Calculated properties

IrSbAs [No. 14] | r2SCAN | C44 88.5 GPa | C55 83.4 GPa | C66 111 GPa | C15 14.4 GPa | C25 -19.6 GPa | C35 -21.8 GPa
Nb2SiTe4 [No. 14] | r2SCAN+rVV10 | C46 2.5 GPa
Ba2CuMgMn2F14 [P-1] | r2SCAN+U | C44 25.4 GPa | C55 22.7 GPa | C66 31.5 GPa | C14 2.8 GPa | C15 6.1 GPa | C16 6.3 GPa
Mg2InSbN4 [No. 31] | r2SCAN | C11 246 GPa | C12 93.4 GPa | C13 79.3 GPa | C22 217 GPa | C23 79.6 GPa | C33 219 GPa
NaGdGeO4 [No. 62] | r2SCAN | C11 152 GPa | C12 64.1 GPa | C13 64.8 GPa | C22 147 GPa | C23 58.5 GPa | C33 150 GPa
Sc2NiSn6 [No. 65] | r2SCAN | C44 39.3 GPa | C55 56.9 GPa | C66 44.2 GPa
CaSn4Te5 [Immm] | r2SCAN+rVV10 | C44 15.0 GPa | C55 60.2 GPa | C66 16.3 GPa
6R-PbI2 [No. 166] | r2SCAN+rVV10 | C11 25.7 GPa | C12 10.5 GPa | C13 9.4 GPa | C33 19.3 GPa | C44 5.7 GPa | C14 -0.3 GPa
In2SeS2 [No. 164] | r2SCAN+rVV10 | C11 120 GPa | C12 39.7 GPa | C13 16.8 GPa | C33 39.0 GPa | C44 11.4 GPa | C14 4.2 GPa
Pb2O(SeO4) [C2/m] | r2SCAN | C46 4.5 GPa
VPd6Cu [No. 123] | r2SCAN | C11 231 GPa | C12 162 GPa | C13 156 GPa | C33 228 GPa | C44 94.5 GPa | C66 100 GPa
Hf3PtAu2Zn3 [P-62m] | r2SCAN | C11 222 GPa | C12 118 GPa | C13 137 GPa | C33 163 GPa | C44 82.8 GPa
Y2Al2Sn [No. 65] | r2SCAN | C11 152 GPa | C12 41.1 GPa | C13 52.3 GPa | C22 103 GPa | C23 41.9 GPa | C33 96.2 GPa
V5O12 [No. 14] | r2SCAN+U | C46 0.6 GPa
Y8C3NSe4 [No. 166] | r2SCAN | C11 201 GPa | C12 60.0 GPa | C13 58.4 GPa | C33 203 GPa | C44 81.1 GPa | C14 -12.8 GPa
Er5(BO3)2F9 [No. 15] | r2SCAN | C46 -12.6 GPa
MgAg6 [R-3m] | r2SCAN (remark: elastically unstable) | C11 145 GPa | C12 75.6 GPa | C13 55.8 GPa | C33 167 GPa | C44 15.2 GPa | C14 27.6 GPa
C12H10Br3N2Sb [No. 2] | r2SCAN+rVV10 | C44 3.1 GPa | C55 2.1 GPa | C66 31.9 GPa | C14 -1.4 GPa | C15 -1.2 GPa | C16 33.3 GPa
LaCrF7 [No. 14] | r2SCAN+U | C46 -18.8 GPa
NaMnFe2(PO4)3 [No. 15] | r2SCAN+U | C11 137 GPa | C12 59.6 GPa | C13 71.1 GPa | C22 182 GPa | C23 84.3 GPa | C33 237 GPa
CuSc2InS4 [No. 63] | r2SCAN | C11 123 GPa | C12 41.0 GPa | C13 31.9 GPa | C22 97.4 GPa | C23 42.0 GPa | C33 111 GPa
Ca3AsN [No. 62] | r2SCAN | C11 125 GPa | C12 28.5 GPa | C13 35.1 GPa | C22 136 GPa | C23 37.5 GPa | C33 125 GPa
C16H12CuN4O4 [No. 15] | r2SCAN+rVV10 | C46 5.2 GPa
PdTa4S8 [P63/mmc] | r2SCAN | C11 213 GPa | C12 74.3 GPa | C13 29.5 GPa | C33 95.9 GPa